DFT results

Compound; Symmetry; Method; Result
triclinic Bi5CoFe4O15; P1; r2SCAN+U; "second-order elastic constant C45 -1.9 GPa; second-order elastic constant C46 -3.6 GPa; second-order elastic constant C56 -24.0 GPa"
monoclinic Ni3S; C2/m; r²SCAN; "second-order elastic constant C11 244 GPa; second-order elastic constant C12 109 GPa; second-order elastic constant C13 129 GPa; second-order elastic constant C22 211 GPa; second-order elastic constant C23 119 GPa; second-order elastic constant C33 211 GPa"
ScPtAl4Ge2; R-3m; r²SCAN; "second-order elastic constant C11 185 GPa; second-order elastic constant C12 72.6 GPa; second-order elastic constant C13 47.8 GPa; second-order elastic constant C33 170 GPa; second-order elastic constant C44 55.4 GPa; second-order elastic constant C14 9.2 GPa"
trigonal Ba2Co2F11; P32; r2SCAN+U; second-order elastic constant C15 1.1 GPa
tetragonal Hf3Ge; P42/n; r²SCAN; "second-order elastic constant C11 224 GPa; second-order elastic constant C12 97.6 GPa; second-order elastic constant C13 72.2 GPa; second-order elastic constant C33 241 GPa; second-order elastic constant C44 60.3 GPa; second-order elastic constant C66 78.1 GPa"
monoclinic CH3NH3AsO2·H2O; P21; r2SCAN+rVV10 and r2SCAN; "second-order elastic constant C44 8.2 GPa; second-order elastic constant C55 8.1 GPa; second-order elastic constant C66 17.6 GPa; second-order elastic constant C15 1.7 GPa; second-order elastic constant C25 0.6 GPa; second-order elastic constant C35 -1.0 GPa"
monoclinic MgAg4; C2/m; r²SCAN; second-order elastic constant C46 12.7 GPa
hexagonal HfNbB4; P6/mmm; r²SCAN; "second-order elastic constant C11 610 GPa; second-order elastic constant C12 99.7 GPa; second-order elastic constant C13 153 GPa; second-order elastic constant C33 458 GPa; second-order elastic constant C44 255 GPa"